{"formula": "La3RuBr3", "sg": "I4132, no. 214", "case": "99Ru Mössbauer spectrum", "xc": "r²SCAN+rVV10", "Ru IS vs. Ru metal [mm/s]": 0.59, "signed quadrupole coupling constant (QCC) of Ru [mm/s]": -0.54, "principal EFG component Vzz at the Ru site [×10²¹ V/m²]": -6.99, "Ru-site field-gradient asymmetry parameter": 0.00}